DFT results

## K₃NpO₄(OH)₂·2H₂O (P2₁/c, No. 14), at T = 300 K
r2SCAN results
b-axis lattice thermal conductivity of a single 100 nm grain: 0.89 W m⁻¹ K⁻¹
intragranular κ_lat along the c axis (grain size 100 nm): 1.0 W m⁻¹ K⁻¹

## cadmium sulfide (R3m, No. 160)
LDA results
calculated VBM–CBM gap: 1.21 eV
observed: CdS (P63mc): band gap = 2.4 eV (295 K)

## Ga2 Na1 Te4 Tl1 (I422, No. 97)
r2SCAN+rVV10 shifted to the HSE06 gap results
calculated offset of the absorption onset above the band gap: 0.18 eV
direct absorption edge (α = 10 μm⁻¹): 2.28 eV
direct absorption coefficient at 589 nm: 4.7 per μm
photovoltaic efficiency limit of a 0.5 μm film from direct optical transitions: 23.9 %

## In2Al2N3P (Pmm2)
PBEsol results
DOS within ~0.2 eV of E_F: 0.083 states/eV per atom

## Au1 Cu1 Ga2 Te4 (I-42m, No. 121)
HISS results
m_e*: 0.08 m0

## La1 Rb1 Se1 Te1 (R3m, No. 160)
r2SCAN+rVV10 shifted to the HSE06 gap results
calculated offset of the absorption onset above the band gap: 0.51 eV
direct absorption edge (α = 10 μm⁻¹): 3.09 eV
direct absorption coefficient at 589 nm: 0.00 per μm
photovoltaic efficiency limit of a 0.5 μm film from direct optical transitions: 4.5 %

## La1 Sb3 Te6 (P2₁/m, No. 11)
r2SCAN+rVV10 results
calculated VBM–CBM gap: 0.61 eV

## Ta3 W4 Zr1 (Im-3m, No. 229)
r2SCAN results
net magnetization: 0.00 Bohr magnetons per atom